{"compound": "ordered InSb0.5P0.5", "space_group": "P4mm", "method": "PBE+D3(BJ)", "conventional cell volume [Å³]": 98.70, "number of atoms in the cell": 4}
{"compound": "Ba2BiCoO5", "space_group": "Pnma", "method": "r2SCAN+U", "cell volume V (36 atoms) [Å³]": 632.2, "volume per atom [Å³]": 17.56}